Calculations on Pb7Th3Si6O25 (P1) with r2SCAN meta-GGA yield a mass density of 7.42 g cm⁻³, a signed distance to the hull of all other phases (positive above) of 38 meV per atom and an energy of cohesion of 6.01 eV atom⁻¹.
Calculations on SrTl2Pb (P4/mmm, No. 123) with r2SCAN meta-GGA yield a fraction of incident solar radiation absorbed by a flat surface of 19 %, a quasi-static Q_LSPR (−ε_1/ε_2) at 532 nm of 1.75, a R(532 nm) of 79 %, a T_vis (daylight, 10 nm thick film) of 28 % and a difference in %R between polarizations (λ = 532 nm) of 2 points.
With r2SCAN, of the electrons alone, we obtain for KHgScTe3 (Cmcm, No. 63) an index of refraction (n) of 2.864 and a linear birefringence of 0.829.
With SevenNet-l3i5 (machine-learned potential), we obtain for InGaN2 (R-3m, No. 166) (uniaxial strain ∥ [0001]: +3%) a ΔE vs. the undeformed cell of 9.239 meV per atom and a uniaxial tensile stress (negative in compression) of 8.703 GPa.
Calculations on KCO3 (P-1, No. 2) with DFT (PBEsol) yield an E_f of -1.52 eV atom⁻¹.
With rev-vdW-DF2, we obtain for Bi3Al2Te3I2Br7 (Cm) an exfoliation energy normalised by in-plane area of 24.7 meV/Å^2.
With r2SCAN meta-GGA, we obtain for Th3CdN (Pm-3m) a mass density of 10.89 g cm⁻³, an energy of cohesion of 5.45 eV atom⁻¹ and a D(E_F) of 0.931 per eV per atom.
Calculations on AlB2-type HfB2 (at 7.5 GPa) with DFT (PBE) yield a calculated VBM–CBM gap of 0.00 eV. In experiments on HfB2 (P6/mmm) at ambient pressure, the band gap is 0 eV (a metal, no gap).